First-principles data

Ti$_{2}$CSb (No. 194) by PBEsol+DMFT -> γ$_{el}$ 6.964 mJ/(mol K²)
L12 SnPd$_{3}$ (No. 221) by PBEsol+DMFT -> γ$_{el}$ 1.552 mJ/(mol K²)
Co-Ag-Al compound CoAg$_{5}$Al (No. 107) by PBEsol+DMFT -> γ$_{el}$ 83.51 mJ/(mol K²)
barium hafnium ruthenium oxide Ba$_{4}$Hf$_{3}$RuO$_{12}$ (No. 123) by PBEsol+DMFT -> γ$_{el}$ 37.14 mJ/(mol K²)
Co4PtNi (P6/mmm) by PBEsol+DMFT -> γ$_{el}$ 193.80 mJ/(mol K²)
Cr-W-Mo-Pt compound CrWMo$_{2}$Pt$_{8}$ (No. 139) by PBEsol+DMFT -> γ$_{el}$ 36.23 mJ/(mol K²)
calcium ruthenium platinum silicide CaRuPtSi$_{2}$ (No. 119) by PBEsol+DMFT -> γ$_{el}$ 3.635 mJ/(mol K²)
tantalum cobalt boride TaCo$_{2}$B$_{4}$ (No. 71) by PBEsol+DMFT -> γ$_{el}$ 5.712 mJ/(mol K²)
TaVCo6 (Cmmm) by PBEsol+DMFT -> γ$_{el}$ 55.672 mJ/(mol K²)
Cu2PbS2Te (Imm2), at 1 GPa by PBEsol+DMFT -> γ$_{el}$ 11.514 mJ/(mol K²)
Mo by PBEsol+DMFT -> γ$_{el}$ 1.518 mJ/(mol K²); vs experiment: Sommerfeld coefficient 1.8 mJ/(mol K²) (bcc)
lanthanum nickel antimonide LaNiSb (No. 194), +1.2% biaxial strain in the (10-10) plane by PBEsol+DMFT -> γ$_{el}$ 3.840 mJ/(mol K²)
ordered W$_{0.5}$Mo$_{0.5}$Al (No. 65) by PBEsol+DMFT -> γ$_{el}$ 2.958 mJ/(mol K²)
Ta5V2 (I4/mmm) by PBEsol+DMFT -> γ$_{el}$ 28.063 mJ/(mol K²)
vanadium hydride V$_{2}$H (No. 141) by PBEsol+DMFT -> γ$_{el}$ 6.417 mJ/(mol K²); vs experiment: VH0.5 (alloy): Sommerfeld coefficient 4.54 mJ/(mol K²)
Y-Pd-Au-Zn compound Y$_{4}$PdAu$_{2}$Zn (No. 166), -1% uniaxial strain along [11-20] by PBEsol+DMFT -> γ$_{el}$ 9.456 mJ/(mol K²)